monoclinic AmGeF<sub>7</sub> (space group P2<sub>1</sub>, #4); r2SCAN; m*<sub>h</sub>,b 39 m_e
monoclinic Al<sub>3</sub>Zr<sub>3</sub>Sc<sub>2</sub> (space group Pm, #6); r2SCAN; shortest Zr–Al bond length 2.88 Å; distance between nearest zirconium atoms 2.89 Å; shortest Sc–Al bond length 2.90 Å
monoclinic AsS<sub>2</sub> (space group C2, #5); r²SCAN+rVV10 and r²SCAN (remark: signs depend on the cell's orientation); piezoelectric stress coefficient e<sub>34</sub> -0.07 C m⁻²; piezoelectric stress coefficient e<sub>36</sub> 0.01 C m⁻²
rhombohedral Nb<sub>2</sub>Ba<sub>4</sub>TeO<sub>12</sub> (space group R3m, #160); r2SCAN (remark: signs depend on the cell's orientation); purely electronic Pockels coefficient r51 -0.35 pm/V; purely electronic Pockels coefficient r33 -0.88 pm/V; purely electronic Pockels coefficient r13 -0.32 pm/V; purely electronic Pockels coefficient r22 0.35 pm/V
cubic RhPSe (space group P2<sub>1</sub>3, #198), I atom occupying a Se lattice site (I<sub>Se</sub>), growth conditions giving the lowest defect formation energy; r²SCAN with HSE06 band edges (remark: further charges may be stable); formation energy at the VBM for charge state +1 1.56 eV; formation energy at the VBM for charge state 0 3.39 eV
triclinic AgH<sub>2</sub>Cl<sub>4</sub> (space group P-1, #2); HSE06; largest unsigned sphere-projected magnetic moment among silver sites 0.42 Bohr magnetons; largest unsigned sphere-projected magnetic moment among chlorine sites 0.24 Bohr magnetons
orthorhombic Al<sub>3</sub>CuCa (space group Pnma, #62); r2SCAN; V<sub>zz</sub> at the Ca nucleus 1.50 ×10²¹ V/m²; Ca-site field-gradient asymmetry parameter 0.42; size of the Ca NMR quadrupolar coupling C<sub>Q</sub> 1.48 MHz; frequency of the uppermost Ca NQR line 0.312 MHz; V<sub>zz</sub> at the Cu nucleus 0.89 ×10²¹ V/m²; Cu-site field-gradient asymmetry parameter 0.60
a-Si<sub>0.95</sub>Sr<sub>0.05</sub>O<sub>0.093</sub>N<sub>1.238</sub>; r²SCAN+rVV10 (remark: a learned potential made the glass); ρ 3.10 g/cm³